Computed values

1. B27 titanium monosilicide: r²SCAN work of adhesion Wad on Cu(001) (r2SCAN) 2.68 J/m^2